Calculated properties

With PET-OMAD-S (machine-learned potential), we obtain for NbV2C2 in R-3m a conventional cell volume (hexagonal axes, Z = 3) of 163.0 Å³ and a volume per atom of 10.87 Å³.
Calculations on Pb3ZrTi2O9 in Cmmm with MACE-MPA-0 (machine-learned potential) yield a unit cell volume (30 atoms) of 402.8 Å³ and a volume per atom of 13.43 Å³.
With HSE12s, we obtain for palladium trifluoride in R-3c (remark: doubtful: it relaxed to a cell whose proportions differ from the given one's by over 8%) a cell volume V (hexagonal axes) of 363.0 Å³ and a number of atoms in the cell of 24.
Calculations on ordered Sn₀.₅Ge₀.₅C in Cmmm with DFT-PBEsol yield a volume of the unit cell of 232.4 Å³, a number of atoms in the cell of 16 and a volume per atom of 14.52 Å³.